First-principles data

AgAu₁₅Mg₄ in P4/mmm was studied in r²SCAN, where its unscreened plasma energy of free electrons equals 7.64 eV, its least unscreened plasma energy over polarisations equals 7.33 eV, its plasmonic quality −ε1/ε2 at 633 nm equals 2.1, its sunlight absorbed by an opaque piece equals 20 %, its daylight through a 10 nm film equals 46 % and its width of hyperbolic range equals 0.00 eV.

Ba₈Ge₂In in C2/m was studied in r²SCAN, where its mean Bader charge (Ba) equals 0.85 e, its mean Bader charge (In) equals -2.37 e and its mean Bader charge (Ge) equals -2.22 e.

W4Mn in I4/m was studied in r²SCAN, where its formation energy equals 0.14 eV/atom.

Au₈Cu₄Sr in I4/mmm was studied in r²SCAN, where its formation energy equals -0.24 eV/atom.

Within PBEsol, LaNi₄Sn in Cmmm is found to have a bulk modulus of 138 GPa.

CrHfNbO6 in P42nm was studied in HSE06, where its calculated least direct gap equals 3.83 eV and its calculated band gap with spin-orbit coupling equals 3.68 eV.

Within r²SCAN, Cu₅MnZn₆ in Immm is found to have an electrons per atom (filled shells, Mn 3d) of 5.8, a band centre from the Fermi level (filled shells, Mn 3d) of -3.21 eV, an electrons per atom (filled shells, Cu 3d) of 9.8, a band centre from the Fermi level (filled shells, Cu 3d) of -3.45 eV, an electrons per atom (filled shells, Zn 3d) of 10 and a band centre from the Fermi level (filled shells, Zn 3d) of -7.80 eV.

C₂MnY in Cmcm (moments alternating up-down-up-down) was studied in r²SCAN (remark: doubtful), where its energy relative to the parallel start equals 117.6 meV per Mn atom.

Within r2SCAN+D3(BJ), a substitutional aluminum impurity at the selenium site (Al_Se) in β-indium(II) selenide in P6₃/mmc (1 in every 16 substituted) is found to have a substitution energy of 3.73 eV.

Within a dielectric-dependent hybrid + spin-orbit coupling, PbSn₀.₂₅Zr₀.₇₅O₃/PbHfO₃ grown on LaScO₃(001) (remark: this method failed a lab check: barrier for electrons) is found to have an electron barrier from the first layer into the second of 0.091 eV.

Cr4PdGaS8 in F-43m was studied in PET-OMat-S (machine-learned potential), where its formation energy equals -0.67 eV/atom.

MgO₈Zn₇ in Cm was studied in r²SCAN, where its shear modulus equals 43 GPa and its Young's modulus equals 117 GPa.

Within r²SCAN, IrO₆SbZn in P4₂nm (absolute temperature 300 K) is found to have a lattice thermal conductivity of 18 W/(m K), an isotopically pure lattice thermal conductivity of 18 W/(m K), a lattice thermal conductivity in 100 nm grains of 9.7 W/(m K), a lattice thermal diffusivity of 6.3 mm²/s, an isochoric heat capacity of 2.78 MJ/(m³ K) and a heat capacity weighted anharmonic linewidth percent of frequency of 0.97.

Within r2SCAN+rVV10, MnPS4 in P-1 is found to have a largest spin moment within a sphere of 3.60 μB.

Within r2SCAN with HSE06 band edges, a germanium vacancy defect (Vac_Ge) in BGO (bismuth orthogermanate) (growth conditions most conducive to defect formation) is found to have a formation energy with Fermi level in mid gap of 2.39 eV.

Interstitial Pt in amorphous HfO2 was studied in HSE06 (remark: this method failed its lab check; a learned potential made the glass), where its standard deviation over sites of the transition level above valence band (+2/0) equals 0.15 eV.

Zr2CuAs3 in P-4m2 was studied in r²SCAN, where its mean Bader basin volume (Zr) equals 13.7 Å³, its mean Bader basin volume (Cu) equals 14.5 Å³ and its mean Bader basin volume (As) equals 23.0 Å³.

A substitutional nitrogen impurity at the oxygen site (N_O) in ilmenite-type magnesium metagermanate in R3̄ was studied in r2SCAN with HSE06 band edges (remark: further charges may be stable), where its zero phonon line (hole capture at charge -1) equals 3.01 eV, its relaxation energy (hole capture at charge -1) equals 1.16 eV, its mean phonon energy (hole capture at charge -1) equals 66 meV, its lower bound on the Huang Rhys factor (hole capture at charge -1) equals 17.6, its classical barrier to nonradiative capture (hole capture at charge -1) equals 0.74 eV and its emission peak if radiative (hole capture at charge -1) equals 1.85 eV.

Within r²SCAN, BaFe2AsN2 in P21/m (remark: elastically unstable) is found to have an elastic constant (C11) of 70.9 GPa, an elastic constant (C12) of 13.8 GPa, an elastic constant (C13) of 33.8 GPa, an elastic constant (C22) of 144 GPa, an elastic constant (C23) of 18.2 GPa and an elastic constant (C33) of 80.3 GPa.

Within r2SCAN with HSE06 band edges, a substitutional tin impurity at the tungsten site (Sn_W) in tungstia in P2₁/c is found to have a transition level above valence band (+2/+1) of 1.02 eV, a transition level below conduction band (+2/+1) of 2.06 eV, a transition level above valence band (-1/-2) of 1.15 eV and a transition level below conduction band (-1/-2) of 1.94 eV.

A substitutional nitrogen impurity at the oxygen site (N_O) in a-Al₄₀O₆₀ (site-averaged) was studied in HSE06 (remark: this method failed its lab check; a learned potential made the glass), where its transition level above valence band (+1/0) equals 1.53 eV, its transition level below conduction band (+1/0) equals 3.93 eV, its transition level above valence band (0/-1) equals 2.39 eV and its transition level below conduction band (0/-1) equals 3.07 eV.

Rb4MgAs2 in R-3m was studied in HSE06, where its calculated least direct gap equals 1.09 eV and its calculated band gap with spin-orbit coupling equals 0.91 eV.

Within r2SCAN+rVV10, 1L Sb₂Te₃ in contact with NiSi₂ (111) is found to have a unrelaxed work of separation of 0.535 J/m², a spacing of 2.673 Å, a work function of the contact of 4.609 eV and a change of vacuum level on adding the sheet of -0.250 eV.

Within r²SCAN, WNb5 in C2/m is found to have a lowest optical phonon at the zone centre (negative if imaginary) of 129.6 cm⁻¹.